- CrPCl in P3m1, ultrathin sheet, 4 layers: LDA cleavage energy 0.48 J/m²
- ThTe2I2 in C2/m, sheet, 1 layer: PET-MAD-S 1.6+D3(BJ) (machine-learned potential) cleavage energy 0.22 J/m²
- Mo$_{2}$S$_{3}$Se in P2$_{1}$/m, ultrathin sheet, 2 layers: PET-MAD-S 1.6+D3(BJ) (machine-learned potential) cleavage energy 0.44 J/m²
- Sb2Se2Te in R-3m, sheet, 1 layer: r2SCAN+D3(BJ) cleavage energy 0.34 J/m²
- 1T-TaS$_{2}$, ultrathin sheet, 1 layer: rVV10 cleavage energy 0.47 J/m²
- TiSbSe2Te2 in Pm, sheet, 1 layer: PBE+D3(BJ) cleavage energy 0.46 J/m²
- GaInSe$_{2}$ in R3m, ultrathin sheet, 4 layers: BLYP+D3(BJ) cleavage energy 0.61 J/m²
- 1T-SnSe$_{2}$, ultrathin sheet, 4 layers: LDA cleavage energy 0.21 J/m²